{"formula": "SrIrSi3", "sg": "I4mm", "xc": "r2SCAN", "unit cell volume [Å³]": 182.3, "number of formula units Z": 2}
{"formula": "La3Co3Ga", "sg": "Cmcm", "xc": "r2SCAN", "unit cell volume [Å³]": 612.4, "number of formula units Z": 4}
{"formula": "Ba2NbTiO6", "sg": "P4/mmm", "xc": "MACE-MPA-0 (machine-learned potential)", "cell volume V [Å³]": 137.9, "number of formula units Z": 1}
{"formula": "Cs2Mg3S8Zr2", "sg": "P-1, No. 2", "xc": "MACE-MPA-0+D3(BJ) (machine-learned potential)", "unit cell volume (Z = 1) [Å³]": 401.1}
{"formula": "MgO", "sg": "Fm-3m, No. 225", "xc": "PBE", "conventional cell volume (8 atoms) [Å³]": 76.99, "volume per atom [Å³]": 9.623}
{"formula": "A15 Fe", "xc": "EAM (force field)", "cell volume [Å³]": 93.35, "number of atoms in the cell": 8, "volume per atom [Å³]": 11.67}
{"formula": "AlF6Fr2Na", "sg": "Fm-3m, No. 225", "xc": "r²SCAN+D4+SOC", "cell volume [Å³]": 665.9, "number of atoms in the cell": 40}
{"formula": "As3GaIn3P", "sg": "Pmm2, No. 25", "xc": "PBEsol", "cell volume (8 atoms) [Å³]": 208.0}